According to DFT-HSE06, Ba4SrCa3Bi4 (I-42m) has a unit cell volume of 977.3 Å³ and a number of formula units Z of 2. At the DFT-HSE06 level, K₂CP₂ (C2/m) shows a cell volume of 297.1 Å³, a number of atoms in the cell of 10 and a volume per atom of 29.71 Å³. At the DFT-r2SCAN level, LuCuOS (P4/nmm) shows a unit cell volume of 116.4 Å³, a number of formula units Z of 2 and a volume per atom of 14.55 Å³. According to DFT (LDA), CO2 (P42/mnm) has a cell volume V of 72.27 Å³, a number of formula units Z of 2 and a volume per atom of 12.04 Å³. At the r²SCAN+U level, BaSrCrAmO₆ (C2/c) shows a conventional cell volume (40 atoms) of 548.4 Å³. At the DFT-r2SCAN level, AgAlHfSe₄ (I-4) shows a unit cell volume of 391.7 Å³, a number of atoms in the cell of 14 and a volume per atom of 27.98 Å³. At the DFT-r2SCAN level, NaTaN₂ (I-42d) shows a unit cell volume of 249.6 Å³, a number of atoms in the cell of 16 and a volume per atom of 15.60 Å³. At the MACE-MPA-0 (machine-learned potential) level, LuPd (P2₁/m) shows a volume of the conventional unit cell (Z = 2) of 86.11 Å³.